{"formula": "MgCd4Te5", "sg": "R3m", "case": "F on Te's site, site 3a at 0 0 0.35", "xc": "r2SCAN+rVV10 with HSE06 band edges", "ZPL position for hole capture by a center of charge -1 [eV]": 0.94, "lattice relaxation energy for hole capture by the -1 charge state [eV]": 0.51, "average phonon energy ⟨ħω⟩ for hole trapping at a defect of charge -1 [meV]": 17, "crossing-point barrier for nonradiative multiphonon hole capture by the center in charge state -1 [eV]": 0.09, "emission peak energy for radiative hole capture in charge state -1 [eV]": 0.43, "full width at half maximum of the emission band at 300 K for hole capture at charge -1 [eV]": 0.39}
{"formula": "C11H11BrO2S", "sg": "P-1", "xc": "r2SCAN+rVV10 shifted to the HSE06 gap", "n(0)": 1.77, "ε_inf": 3.13, "index of refraction at 589 nm": 1.81, "long-wavelength birefringence": 0.365, "Δn at 589 nm": 0.414, "Abbe number (ν_d)": 26}